Simulation summary

According to r2SCAN with HSE06 band edges, a vanadium atom occupying a gallium lattice site in Ba1 Ga1 Nd1 O4 [P2₁2₁2₁, no. 19] has a zero phonon line (hole capture at charge +1) of 2.76 eV, a relaxation energy (hole capture at charge +1) of 1.04 eV, a mean phonon energy (hole capture at charge +1) of 72 meV, a lower bound on the Huang Rhys factor (hole capture at charge +1) of 14.4 and an emission peak if radiative (hole capture at charge +1) of 1.72 eV. At the r2SCAN + SOC level, Ti2MnPd9 [P4/mmm] shows a spin magnetisation of 0.29 T. According to PBEsol+DMFT, Ag1 F4 Ni1 [C2/m, no. 12] (lattice parameters set to PdAgF₄ values) has a largest lasting moment of a d shell in the paramagnet of 1.861 μB and a largest instantaneous moment of a d shell of 1.900 μB. According to r2SCAN+rVV10, Au1 Ba2 S5 U1 [Cmc2₁, no. 36] has a states at Fermi level with spin-orbit coupling of 0.37 per eV per atom. At the DFT-r2SCAN level, the (100) B2 Mn1 W2 surface [P4/mbm, no. 127] (terminated by Mn over B) shows a work function of 4.02 eV. At the DFT-r2SCAN level, Al7 O16 Sr6 [I4̄3d, no. 220] shows a computed band gap of 0.00 eV. At the DFT-r2SCAN level, Ir1 Rh1 Sc1 Si2 [I4̄m2, no. 119] shows a states at the Fermi level of 0.40 per eV per atom. According to DFT-r2SCAN, Al2 Mg1 Pd4 Y1 [R3̄m, no. 166] has a mean Bader basin volume (Y) of 15.0 Å³, a mean Bader basin volume (Mg) of 5.0 Å³, a mean Bader basin volume (Pd) of 24.1 Å³ and a mean Bader basin volume (Al) of 9.1 Å³.